DFT results

According to PBEsol, BaCa2OP2Sr (I4mm, #107) ([001] axis strained uniaxially by +1%) has a softest optical mode frequency at q = 0 (negative if unstable) of 80.19 1/cm. According to PBEsol, AuIrV4 (P4/mmm, #123) has a softest optical mode frequency at q = 0 (negative if unstable) of 67.56 1/cm. At the r2SCAN level, GaNi4P (Pmc21, #26) shows a n(P 3p) per atom summed over filled states of 3.8 and a centroid of the occupied P 3p PDOS (EF = 0) of -5.92 eV. At the r2SCAN+U level, the (001) CaO9V4 surface (P4/n, #85) (outermost layer Ca, subsurface 4 O and 4 V) shows a vertical relaxation of surface calcium (negative towards the centre of the slab) of -0.45 angstrom. At the r2SCAN+rVV10 with HSE06 band edges level, half-Heusler ZrCoBi (110) on a cubic GaSb (110) substrate shows a valence-band offset (ZrCoBi minus GaSb) of -0.20 eV and a conduction-band offset (ZrCoBi minus GaSb) of 0.49 eV. At the r2SCAN level, H4SY2 (R-3m, #166) shows a band gap pressure coefficient of -8.3 meV/GPa, a calculated hydrostatic deformation potential of the gap (dE_g/dlnV) of 0.75 eV, a calculated change in the smallest direct energy gap per unit volumetric strain of 0.61 eV and an inverse volume compressibility of 91.1 GPa. According to r2SCAN with HSE06 band edges, Li_i in Li4O5U (I4/m, #87) has a ZPL (h⁺ capture at q = 0) of 2.90 eV, a relaxation energy E_rel (hole capture, initial charge 0) of 0.41 eV, a mean energy of the phonons coupled to hole capture by a centre of charge 0 of 87 meV, a HR factor S, lower limit (h⁺ capture, charge state 0) of 4.7, a classical nonradiative hole-trapping barrier (defect charge 0 before capture) of 3.79 eV and a vertical emission energy for radiative hole capture by the 0 state of 2.49 eV. According to HSE06, MoWO6 (P3) (1 + 1 superlattice) has a calculated band gap of 3.59 eV. At the HSE06 level, CuMg2F6 (P42/mnm) shows a calculated band gap of 4.51 eV. According to r2SCAN, P4Rh2Sr (I4/mmm, #139) has a formation energy of -0.86 eV per atom. According to r2SCAN-L, S2Se2Sn3Te2 (P-3m1, #164) (P3m1 ordering, 17% unlike pairs) (remark: doubtful: it includes the strain energy of another functional's geometry) has a formation energy of -0.29 eV per atom. According to r2SCAN, Mg8PdBi2 (C2/m) has a reflectance at 450 nm of 63 %, a reflectance at 550 nm of 58 %, a reflectance at 633 nm of 55 % and a reflectance at 650 nm of 55 %.